Computed values

Formula	Space group	Theory	V/N [Å³/atom]
MgSnF4	C2	r2SCAN+rVV10	13.7
SrNpVO6	P312	r2SCAN+U	14.6
KSeS7	Cm	HSE06+D3(BJ)	25.5
Fe3Al2Ge	P63/mmc	DFT-r2SCAN	13.1
ZrSi2-type LuGe2	-	DFT-r2SCAN	20.1
Ta4O	P2/c	DFT-PBEsol	15.2
Ca3Pd7Bi4	C2/m	DFT-r2SCAN	21.8
PbCu2O3	Cmmm	DFT-r2SCAN	13.7